First-principles data

Crystal & Symmetry & Theory & Result \\
\hline
Zn3STe2 & C222, No. 21 & MACE-MPA-0 (machine-learned potential) & unit cell volume (Z = 2) 284.8 Å³ \\
PbSiGe2 & P3m1, No. 156 & MACE-MPA-0 (machine-learned potential) & unit cell volume 212.5 Å³; number of formula units Z 2 \\
Sc2Ga3AlN6 & Cm & MACE-MPA-0 (machine-learned potential) & cell volume 299.9 Å³; number of formula units Z 2 \\
Pd2Al3 & I4/mmm, No. 139 & DFT (r2SCAN) & unit cell volume (Z = 2) 145.4 Å³; volume per atom 14.54 Å³ \\